{"formula": "Sn3AuSr3", "sg": "C2/m", "xc": "r²SCAN", "theoretical density [g/cm^3]": 6.21, "E_hull (compound itself excluded from the hull) [meV per atom]": 12, "cohesive energy per atom [eV per atom]": 3.45, "N(EF) [per eV per atom]": 0.28}
{"formula": "MnRe3Al2", "sg": "Amm2", "xc": "r²SCAN", "theoretical density [g/cm^3]": 13.61, "average nearest-neighbor distance [angstrom]": 2.571, "a [angstrom]": 4.160, "lattice constant b [angstrom]": 4.161, "c lattice constant [angstrom]": 9.411, "mean Mn–neighbor distance (8 nearest neighbors) [angstrom]": 2.579}
{"formula": "Ti3MoMn4", "sg": "Im-3m", "xc": "r²SCAN", "theoretical density [g/cm^3]": 7.28, "cohesive energy per atom [eV per atom]": 4.15, "N(EF) [per eV per atom]": 0.58}
{"formula": "Pt2Ir2RhNi", "sg": "P2/m", "xc": "DFT-LDA", "theoretical density [g/cm^3]": 19.16, "E_hull (compound itself excluded from the hull) [meV per atom]": 45, "N(EF) [per eV per atom]": 1.35}
{"formula": "Pd12Co4S7", "sg": "I-43m", "xc": "r²SCAN", "theoretical density [g/cm^3]": 8.30, "E_hull (compound itself excluded from the hull) [meV per atom]": 55, "cohesive energy per atom [eV per atom]": 4.13, "N(EF) [per eV per atom]": 0.35}
{"formula": "TiZrGe2N5", "sg": "P21/m", "xc": "r²SCAN", "theoretical density [g/cm^3]": 5.54, "E_hull (compound itself excluded from the hull) [meV per atom]": 78, "cohesive energy per atom [eV per atom]": 5.59, "N(EF) [per eV per atom]": 0.13}
{"formula": "Bi4In3ZnLi", "sg": "P-43m", "xc": "r2SCAN+rVV10", "theoretical density [g/cm^3]": 7.13, "E_hull (compound itself excluded from the hull) [meV per atom]": 5, "cohesive energy per atom [eV per atom]": 2.50, "N(EF) [per eV per atom]": 0.01}
{"formula": "FeMn5", "sg": "P-3m1", "xc": "r²SCAN", "theoretical density [g/cm^3]": 6.72, "E_hull (compound itself excluded from the hull) [meV per atom]": 80, "cohesive energy per atom [eV per atom]": 3.39, "N(EF) [per eV per atom]": 0.40}
{"formula": "In3Ga4N3As4", "sg": "R3m", "xc": "r²SCAN", "theoretical density [g/cm^3]": 5.814, "average nearest-neighbor distance [angstrom]": 2.263, "a [angstrom]": 3.797, "c lattice constant [angstrom]": 66.24, "mean distance d_avg of the 4 nearest atoms from the N site [angstrom]": 2.212}
{"formula": "amorphous 78SiO2·22Al2O3", "xc": "r2SCAN+rVV10", "remark": "a learned potential made the glass", "mass per unit volume [g/cm^3]": 2.39}
{"formula": "amorphous Zr54Ni46", "xc": "r²SCAN", "remark": "a learned potential made the glass", "mass per unit volume [g/cm^3]": 7.42}
{"formula": "AuGe2Se2", "sg": "C2/m", "xc": "r2SCAN+rVV10", "remark": "elastically unstable", "theoretical density [g/cm^3]": 7.28}
{"formula": "amorphous In82Zn13Sn5 oxide", "xc": "r2SCAN+rVV10", "remark": "a learned potential made the glass", "density (d) [g/cm^3]": 6.828, "modulus of elasticity [GPa]": 113.899, "⟨CN_cation⟩": 5.544, "average bond length [angstrom]": 2.148, "ΔE_form [eV per atom]": -1.760}
{"formula": "amorphous 66.2SiO2·25Al2O3·8.8ZrO2", "xc": "r2SCAN+rVV10", "remark": "a learned potential made the glass", "mass per unit volume [g/cm^3]": 2.71}
{"formula": "BiAg2GeSe4", "sg": "Pmn21", "xc": "r2SCAN+rVV10", "theoretical density [g/cm^3]": 6.64}
{"formula": "AlNaTe2", "sg": "I4/mcm", "xc": "r²SCAN", "theoretical density [g/cm^3]": 4.30, "E_hull (compound itself excluded from the hull) [meV per atom]": 12, "cohesive energy per atom [eV per atom]": 3.13}